Ag8GeS6 in Pna21, #33 / r²SCAN / hole effective mass along the c axis 1.8 m0 / hole effective mass along the a axis 2.4 m0 / m*h,b 3.9 m0